rhombohedral Au6Zn12Sn [R-3m, No. 166] by r2SCAN meta-GGA → energy above hull 69 meV/atom, cohesive energy 2.30 eV/atom, states at Fermi level 0.26 per eV per atom, unenhanced Sommerfeld coefficient 11.6 mJ/(mol K²), density 10.52 g/cm³, formation energy with spin-orbit coupling -0.131 eV/atom
monoclinic BaSr8Au4 [C2/m, No. 12] by r2SCAN meta-GGA → energy above hull 24 meV/atom, cohesive energy 2.84 eV/atom, states at Fermi level 0.67 per eV per atom, unenhanced Sommerfeld coefficient 20.4 mJ/(mol K²), density 4.71 g/cm³, formation energy with spin-orbit coupling -0.524 eV/atom
rhombohedral Sc4Os3Ru3Co2 [R-3m, No. 166], 2:2 superlattice by PBEsol+DMFT → electronic heat capacity coefficient γ 32.23 mJ/(mol K²)
Pd3Cd [Pmm2] by PBEsol+DMFT → electronic heat capacity coefficient γ 5.828 mJ/(mol K²)
Mg3WPt12 [P4/mmm] by r2SCAN meta-GGA → energy above hull 2 meV/atom, cohesive energy 5.63 eV/atom, states at Fermi level 0.76 per eV per atom, unenhanced Sommerfeld coefficient 28.8 mJ/(mol K²), density 17.74 g/cm³, formation energy with spin-orbit coupling -0.526 eV/atom
orthorhombic Ca2Ir3Sn5 [Cmc21, No. 36] by r2SCAN meta-GGA → energy above hull 35 meV/atom, cohesive energy 4.72 eV/atom, states at Fermi level 0.52 per eV per atom, unenhanced Sommerfeld coefficient 12.2 mJ/(mol K²), density 9.75 g/cm³, formation energy with spin-orbit coupling -0.522 eV/atom
hexagonal ScRu6Ge6 [P6/mmm, No. 191] by r2SCAN meta-GGA → energy above hull 169 meV/atom, cohesive energy 5.24 eV/atom, states at Fermi level 0.47 per eV per atom, unenhanced Sommerfeld coefficient 14.4 mJ/(mol K²), density 8.99 g/cm³
tetragonal Co6NiPt [P4/mmm, No. 123], 1:1 superlattice by PBEsol+DMFT → electronic heat capacity coefficient γ 118.00 mJ/(mol K²)